Calculated properties

DFT-PBEsol predicts that Zr4SeS (P-6m2) has a mean atomic volume of 20 Å^3/atom. DFT-PBEsol gives Zr3Pd4Bi2As2 (I-42m) (remark: doubtful) a total (electronic + ionic) dielectric constant of 25. DFT (r2SCAN) predicts that a neutral vacant At site in Cd26AgSe26At (F-43m) has a ΔM_tot per vacancy of 0.00 μB. DFT (r2SCAN) predicts that Ni6GaSi (P4/mmm) has a modulus of rigidity (G) of 109 GPa and a Young's modulus E of 280 GPa. DFT (r2SCAN) gives CuRh3Ni3 (P63/m) a plasma energy of 3.97 eV, a Fermi velocity vF (rms) of 2.57 ×10⁵ m/s, a λ × ρ0 of 11.9 ×10⁻¹⁶ Ω m², a minimum plasma frequency of 3.69 eV, a ħω_p (max) of 4.47 eV and a resistivity–mean free path product along the best axis of 8.14 ×10⁻¹⁶ Ω m². DFT (r2SCAN) predicts that In3Mg6La2 (P-62m) has a number of interstitial electrons per formula unit of 0.59. HSE06 + spin-orbit coupling predicts that holes in KMgH3 (Pm-3m) has a S (300 K, doping 1e+18 cm⁻³) of 557 uV/K, a S (300 K, doping 1e+19 cm⁻³) of 360 uV/K, a S (300 K, doping 1e+20 cm⁻³) of 174 uV/K and a S (300 K, doping 1e+21 cm⁻³) of 52 uV/K. DFT (r2SCAN) gives CrAlGa2S6 (C2/c) an antiferromagnetic transition temperature of 20 K, a mean-field estimate of the ordering temperature of 52 K, a paramagnetic Curie–Weiss temperature of 39 K, a magnon energy bandwidth of 19 meV, a maximum magnon velocity of 1.2 km/s and a minimum magnon velocity v_min of 0.85 km/s. r²SCAN+rVV10 and r²SCAN predicts that Cs2Te (Pnma) has a Fröhlich α (electrons) of 2.44, an electron polaron binding energy of 29 meV, an electron polaron mass of 0.48 m_0 and a mean polar LO phonon energy of 12 meV. DFT (LDA) gives BaCsAs (P4/nmm) (remark: without LO-TO splitting) a highest-frequency Γ mode without LO–TO splitting of 136 cm-1. DFT (r2SCAN) predicts that YbCaC2Br (P-1) has a bromine 4p band centre (filled states only, Fermi level at zero) of -6.00 eV. r²SCAN with HSE06 band edges gives N on O's site in delafossite CuScO2 (R-3m) (remark: further charges may be stable) a ZPL energy for electron capture by the 0 charge state of 2.86 eV, a Franck-Condon shift dFC for capture of an electron by a center of charge 0 of 0.47 eV, an average phonon energy for electron capture in charge state 0 of 67 meV, a Huang–Rhys factor (lower bound) for electron capture in the 0 charge state of 7.1, a classical barrier for electron capture by multiphonon emission at a center of charge 0 of 3.02 eV and a luminescence band maximum for radiative capture of an electron by the defect with charge 0 of 2.38 eV. DFT (r2SCAN) gives interstitial F in Ni5Ge3 (C2/c) a binding energy (BE) of one additional F atom of 0.77 eV, a ΔV_rel(F_i) of 12.1 Å³ and a change in total cell magnetisation on addition of one fluorine atom of 0.00 μB. r²SCAN+U predicts that Li7Mn5O12 (P-1) has an electron effective mass m* of 22.00 m_0. SOGGA gives AlCuCo3Ti (Amm2) an electronic density of states near the Fermi level (within about 0.2 eV) of 0.983 states/eV per atom, a spin polarization near the Fermi level of -39.66 % and a maximum local spin moment of 0.978 μB. DFT (r2SCAN) predicts that ZnIrNbMg (F-43m) has a ρ_calc of 10.17 g/cm3, an energy above the lowest-energy combination of other phases of 67 meV per atom and an atomisation energy per atom of 4.57 eV atom⁻¹. r²SCAN + spin-orbit coupling predicts that hole transport in ZnCaSi2O6 clinopyroxene has a S (300 K, doping 1e+18 cm⁻³) of 702 uV/K, a S (300 K, doping 1e+19 cm⁻³) of 503 uV/K, a S (300 K, doping 1e+20 cm⁻³) of 308 uV/K and a S (300 K, doping 1e+21 cm⁻³) of 134 uV/K. DFT (r2SCAN) gives BiSn2Ca5 (I4/mcm) an average Bader volume of Ca of 17.3 Å³, an average Bader volume of Sn of 48.7 Å³ and an average Bader volume of Bi of 63.0 Å³. r²SCAN+rVV10 predicts that AlGaIr2 (Fm-3m) has a formation energy of -0.7 eV atom⁻¹. OFR2 predicts that Ge3Si4 (C2/m) (with the lattice vectors of Pt3Si4) has an electronic density of states near the Fermi level (within about 0.2 eV) of 0.407 states/eV per atom. DFT (r2SCAN) predicts that Zn2Pt2ScCa (P-3m1) has an absorptive part of the interband relative permittivity at 0.5 eV of 35, an absorptive part of the interband relative permittivity at 0.75 eV of 22, an absorptive part of the interband relative permittivity at 1 eV of 18, an absorptive part of the interband relative permittivity at 1.25 eV of 16, an absorptive part of the interband relative permittivity at 1.5 eV of 17 and an absorptive part of the interband relative permittivity at 2 eV of 12. DFT (r2SCAN) gives the 193Ir Mössbauer resonance in Ir2Ni2Co3 (C2/m) an Ir Mössbauer isomer shift with respect to iridium metal of 0.73 mm/s. In experiments on In2O3 (Ia-3), the band gap is 2.8 eV (indirect). GW (G0W0@r²SCAN) gives Rh2O3(III)-type In2O3 a calculated bandgap of 2.9 eV. DFT (r2SCAN) predicts that Y2La2O5Se (P-3m1) has a ρ_calc of 6.03 g/cm3, an energy above the lowest-energy combination of other phases of 90 meV per atom and an atomisation energy per atom of 6.82 eV atom⁻¹.